{"formula": "2H-SnS₂", "xc": "PET-MAD-S 1.6+D3(BJ) (machine-learned potential)", "volume of the conventional unit cell [Å³]": 68.65, "number of atoms in the cell": 3}
{"formula": "orthorhombic CS₂", "sg": "Pnma, orthorhombic", "xc": "HSE06+D3", "volume of the conventional unit cell (Z = 4) [Å³]": 357.2, "volume per atom [Å³]": 29.76}
{"formula": "monoclinic Ga₂S₃", "xc": "LDA", "volume of the conventional unit cell [Å³]": 409.0, "number of atoms in the cell": 20, "volume per atom [Å³]": 20.45}
{"formula": "SnSi3", "sg": "Cm", "xc": "HISS", "volume of the conventional unit cell [Å³]": 368.2, "number of formula units Z": 4}
{"formula": "rhombohedral ZnMoF₆", "sg": "R3̄, rhombohedral", "xc": "PBEsol", "volume of the conventional unit cell (hexagonal axes, 24 atoms) [Å³]": 326.1, "volume per atom [Å³]": 13.59}
{"formula": "LiCuSc2Se4", "sg": "P21/m", "xc": "r2SCAN", "volume of the conventional unit cell (Z = 2) [Å³]": 337.9}
{"formula": "HgZnSe2", "sg": "P-3m1", "xc": "rev-vdW-DF2", "volume of the conventional unit cell (8 atoms) [Å³]": 209.3}
{"formula": "hexagonal HfV₃B₈", "sg": "P6/mmm, hexagonal", "xc": "TM", "volume of the conventional unit cell [Å³]": 98.60, "number of atoms in the cell": 12}
{"formula": "orthorhombic ordered SnAs₁.₅P₀.₅", "sg": "Imm2, orthorhombic", "xc": "HSE06", "volume of the conventional unit cell (24 atoms) [Å³]": 666.7, "volume per atom [Å³]": 27.78}
{"formula": "rhombohedral LaYIr₄", "sg": "R3̄m, rhombohedral", "xc": "r2SCAN", "volume of the conventional unit cell (hexagonal axes) [Å³]": 664.9, "number of formula units Z": 6, "volume per atom [Å³]": 18.47}
{"formula": "rhombohedral YInS₂", "sg": "R3m, rhombohedral", "xc": "r2SCAN", "volume of the conventional unit cell (hexagonal axes, Z = 3) [Å³]": 311.7, "volume per atom [Å³]": 25.98}
{"formula": "CaCu2Ga2", "sg": "I4/mmm", "xc": "r2SCAN", "volume of the conventional unit cell (Z = 2) [Å³]": 176.1}